Computed values

[r2SCAN with HSE06 band edges] PrHo3S6 [P21/m], interstitial S, in the growth that favours it most (remark: further charges may be stable): defect formation energy ΔHD,q (q = 0, EF = EV) = 1.10 eV, defect formation energy ΔHD,q (q = -1, EF = EV) = 3.54 eV, defect formation energy ΔHD,q (q = -2, EF = EV) = 5.32 eV
[r2SCAN with HSE06 band edges] ZnWN₂ (zinc tungsten nitride) [#194], native N interstitial, in equilibrium with the host's decomposition products (remark: further charges may be stable): defect formation energy ΔHD,q (q = 0, EF = EV) = 3.84 eV, defect formation energy ΔHD,q (q = -1, EF = EV) = 3.85 eV